Computed values

crystal	space group	functional	remark	result
brushite (CaHPO<sub>4</sub>·2H<sub>2</sub>O)	-	r2SCAN+rVV10 and r2SCAN	signs depend on the cell's orientation	e11 coefficient 0.23 C/m²; e12 coefficient 0.05 C/m²; e13 coefficient 0.06 C/m²; e15 coefficient 0.04 C/m²; e24 coefficient -0.03 C/m²; e26 coefficient 0.03 C/m²
ZnGaPS	R3m	DFT (r2SCAN)	signs depend on the cell's orientation	e15 coefficient 0.03 C/m²; e22 coefficient 0.03 C/m²; e31 coefficient 0.04 C/m²; e33 coefficient 0.02 C/m²
LaBi<sub>3</sub>Ti<sub>3</sub>O<sub>12</sub>	Pc	DFT (r2SCAN)	signs depend on the cell's orientation	e11 coefficient 0.53 C/m²; e12 coefficient 1.25 C/m²; e13 coefficient -0.11 C/m²; e15 coefficient -0.52 C/m²; e24 coefficient 4.88 C/m²; e26 coefficient -0.62 C/m²
Mg<sub>4</sub>ZnSe<sub>5</sub>	R3m	r2SCAN+rVV10 and r2SCAN	signs depend on the cell's orientation	e15 coefficient 0.14 C/m²; e22 coefficient 0.15 C/m²; e31 coefficient 0.12 C/m²; e33 coefficient -0.23 C/m²
BaCrSeO<sub>6</sub>	C2	r2SCAN and HSE06	signs depend on the cell's orientation	e34 coefficient 0.06 C/m²; e36 coefficient 0.05 C/m²
CdZnSeS	P3m1	DFT (r2SCAN)	signs depend on the cell's orientation	e15 coefficient 0.14 C/m²; e22 coefficient 0.16 C/m²; e31 coefficient 0.17 C/m²; e33 coefficient -0.24 C/m²
CaSi<sub>7</sub>N<sub>10</sub>	Pc	DFT (r2SCAN)	signs depend on the cell's orientation	e11 coefficient -0.10 C/m²; e12 coefficient 0.24 C/m²; e13 coefficient 0.25 C/m²; e15 coefficient 0.31 C/m²; e24 coefficient -0.10 C/m²; e26 coefficient 0.15 C/m²
Ca<sub>2</sub>Bi<sub>10</sub>O<sub>17</sub>	P1	r2SCAN+rVV10 and r2SCAN	signs depend on the cell's orientation	e31 coefficient 0.43 C/m²; e32 coefficient 0.53 C/m²; e33 coefficient 0.21 C/m²; e34 coefficient 0.01 C/m²; e35 coefficient -0.09 C/m²; e36 coefficient 0.15 C/m²
AgCuIn<sub>2</sub>S<sub>4</sub>	I-42m	DFT (r2SCAN)	signs depend on the cell's orientation	e14 coefficient -0.30 C/m²; e36 coefficient -0.21 C/m²
FeV(P<sub>2</sub>O<sub>7</sub>)<sub>2</sub>	P1	r2SCAN+U and HSE06	signs depend on the cell's orientation	e21 coefficient -0.06 C/m²; e22 coefficient -0.01 C/m²; e23 coefficient 0.02 C/m²; e24 coefficient -0.16 C/m²; e25 coefficient -0.02 C/m²; e26 coefficient 0.03 C/m²
thallium arsenic selenide (Tl<sub>3</sub>AsSe<sub>3</sub>)	R3m	r2SCAN+rVV10 and r2SCAN	signs depend on the cell's orientation	e15 coefficient 0.25 C/m²; e22 coefficient -0.07 C/m²; e31 coefficient 0.05 C/m²; e33 coefficient 0.82 C/m²
Ge<sub>3</sub>SiO<sub>8</sub>	P3<sub>2</sub>21	DFT (r2SCAN)	signs depend on the cell's orientation	e11 coefficient -0.23 C/m²; e14 coefficient 0.15 C/m²
MgTiSiO<sub>5</sub>	Cc	DFT (r2SCAN)	signs depend on the cell's orientation	e11 coefficient -0.83 C/m²; e12 coefficient -0.25 C/m²; e13 coefficient 2.65 C/m²; e15 coefficient -1.42 C/m²; e24 coefficient -0.20 C/m²; e26 coefficient -0.13 C/m²
Be<sub>2</sub>(BO<sub>3</sub>)(OH)·H<sub>2</sub>O	P1	r2SCAN+rVV10 and r2SCAN	signs depend on the cell's orientation	e21 coefficient 0.30 C/m²; e22 coefficient 0.34 C/m²; e23 coefficient 0.27 C/m²; e24 coefficient 0.00 C/m²; e25 coefficient 0.02 C/m²; e26 coefficient -0.09 C/m²
Nb<sub>2</sub>Ru<sub>3</sub>Sn<sub>2</sub>	R3m	DFT (r2SCAN)	signs depend on the cell's orientation	e15 coefficient 0.38 C/m²; e22 coefficient 1.39 C/m²; e31 coefficient 0.47 C/m²; e33 coefficient -0.70 C/m²
LaY<sub>15</sub>O<sub>24</sub>	C2	DFT (r2SCAN)	signs depend on the cell's orientation	e34 coefficient 0.02 C/m²; e36 coefficient 0.00 C/m²
Pr<sub>3</sub>Sb<sub>5</sub>O<sub>12</sub>	I-43m	DFT (r2SCAN)	signs depend on the cell's orientation	e14 coefficient 0.26 C/m²
KNbSi2O7	P4bm	DFT (r2SCAN)	signs depend on the cell's orientation	e15 coefficient -0.05 C/m²; e31 coefficient 0.02 C/m²; e33 coefficient -1.30 C/m²
ZnBe<sub>2</sub>S<sub>3</sub>	Fdd2	DFT (r2SCAN)	signs depend on the cell's orientation	e15 coefficient 0.10 C/m²; e24 coefficient -0.07 C/m²; e31 coefficient 0.09 C/m²; e32 coefficient -0.09 C/m²; e33 coefficient 0.01 C/m²
MgHgSi2As4	I-4	DFT (r2SCAN)	signs depend on the cell's orientation	e14 coefficient 0.16 C/m²; e15 coefficient 0.03 C/m²; e31 coefficient 0.08 C/m²; e36 coefficient -0.11 C/m²
CrSO<sub>4</sub>·3H<sub>2</sub>O	Cc	r2SCAN+U and HSE06	signs depend on the cell's orientation	e11 coefficient -0.03 C/m²; e12 coefficient 0.10 C/m²; e13 coefficient -0.09 C/m²; e15 coefficient -0.08 C/m²; e24 coefficient -0.03 C/m²; e26 coefficient -0.03 C/m²
AgZn<sub>2</sub>AlTe<sub>4</sub>	I-42m	r2SCAN+rVV10 and r2SCAN	signs depend on the cell's orientation	e14 coefficient -0.02 C/m²; e36 coefficient 0.04 C/m²
MnIn<sub>2</sub>HfO<sub>6</sub>	R3	r2SCAN+U and HSE06	signs depend on the cell's orientation	e11 coefficient -0.18 C/m²; e14 coefficient 0.28 C/m²; e15 coefficient -0.30 C/m²; e22 coefficient -0.07 C/m²; e31 coefficient -0.11 C/m²; e33 coefficient -0.54 C/m²
MgBeTe<sub>2</sub>	Pmn2<sub>1</sub>	r2SCAN+rVV10 and r2SCAN	signs depend on the cell's orientation	e15 coefficient -0.03 C/m²; e24 coefficient 0.02 C/m²; e31 coefficient 0.01 C/m²; e32 coefficient -0.01 C/m²; e33 coefficient -0.10 C/m²
Cu<sub>3</sub>NbSe<sub>2</sub>S<sub>2</sub>	Cmm2	DFT (r2SCAN)	signs depend on the cell's orientation	e15 coefficient 0.09 C/m²; e24 coefficient -0.13 C/m²; e31 coefficient 0.07 C/m²; e32 coefficient -0.13 C/m²; e33 coefficient 0.00 C/m²
Mg<sub>2</sub>VWO<sub>6</sub>	P1	r2SCAN+U and HSE06	signs depend on the cell's orientation	e21 coefficient 0.20 C/m²; e22 coefficient -0.42 C/m²; e23 coefficient -0.21 C/m²; e24 coefficient -0.34 C/m²; e25 coefficient -0.11 C/m²; e26 coefficient 0.08 C/m²